Computed values

compound, symmetry, method, result
KMgCo2Cl8, P-1, r2SCAN+U+rVV10 shifted to the HSE06 gap, refractive index at long wavelengths 3.16; electronic permittivity 9.99; refractive index at 589 nm 1.66; birefringence at long wavelengths 2.304; birefringence at 589 nm 0.402; onset of direct absorption at 1 per μm 0.44 eV
AgCrMo2O8, P-3m1, r2SCAN+U shifted to the HSE06 gap, refractive index at long wavelengths 2.07; electronic permittivity 4.27; refractive index at 589 nm 2.13; birefringence at long wavelengths 0.001; birefringence at 589 nm 0.014; Abbe number 23
AgGaCr₂O₈, P3̄, r2SCAN shifted to the HSE06 gap, refractive index at long wavelengths 2.17; electronic permittivity 4.72; refractive index at 589 nm 2.30; birefringence at long wavelengths 0.025; birefringence at 589 nm 0.070; Abbe number 11
K₂ReI₄Cl₂, C2/m, r2SCAN+rVV10 shifted to the HSE06 gap, refractive index at long wavelengths 2.13; electronic permittivity 4.53; refractive index at 589 nm 2.33; birefringence at long wavelengths 0.211; birefringence at 589 nm 0.359; onset of direct absorption at 1 per μm 2.52 eV
Cs₈AmO₆, R3̄, r2SCAN+rVV10 shifted to the HSE06 gap, refractive index at long wavelengths 2.02; electronic permittivity 4.06; refractive index at 589 nm 2.12; birefringence at long wavelengths 0.048; birefringence at 589 nm 0.158; onset of direct absorption at 1 per μm 1.79 eV
CuInSeS, Cc, r2SCAN shifted to the HSE06 gap, refractive index at long wavelengths 2.89; electronic permittivity 8.35; refractive index at 589 nm 3.02; birefringence at long wavelengths 0.053; birefringence at 589 nm 0.062; onset of direct absorption at 1 per μm 1.03 eV
CaPd(CO₃)₂, R3̄, r2SCAN shifted to the HSE06 gap, refractive index at long wavelengths 1.83; electronic permittivity 3.36; refractive index at 589 nm 1.88; birefringence at long wavelengths 0.234; birefringence at 589 nm 0.259; Abbe number 21
LiAuCm4O8, Cmmm, r2SCAN shifted to the HSE06 gap, refractive index at long wavelengths 2.18; electronic permittivity 4.75; refractive index at 589 nm 2.23; birefringence at long wavelengths 0.145; birefringence at 589 nm 0.164; Abbe number 29
AgICl₂, C2/m, r2SCAN+rVV10 shifted to the HSE06 gap, refractive index at long wavelengths 2.31; electronic permittivity 5.33; refractive index at 589 nm 2.56; birefringence at long wavelengths 1.021; birefringence at 589 nm 1.417; onset of direct absorption at 1 per μm 2.17 eV
Cs₂Pu₂O₇, C2/m, r2SCAN shifted to the HSE06 gap, refractive index at long wavelengths 2.05; electronic permittivity 4.20; refractive index at 589 nm 2.28; birefringence at long wavelengths 0.112; birefringence at 589 nm 0.377; onset of direct absorption at 1 per μm 2.34 eV
K₂TlPu₃O₁₂, R3̄m, r2SCAN shifted to the HSE06 gap, refractive index at long wavelengths 2.27; electronic permittivity 5.15; refractive index at 589 nm 2.57; birefringence at long wavelengths 0.193; birefringence at 589 nm 0.485; onset of direct absorption at 1 per μm 2.43 eV
CaCrP₄O₁₂, C2/c, r2SCAN+U shifted to the HSE06 gap, refractive index at long wavelengths 1.57; electronic permittivity 2.46; refractive index at 589 nm 1.58; birefringence at long wavelengths 0.027; birefringence at 589 nm 0.029; Abbe number 74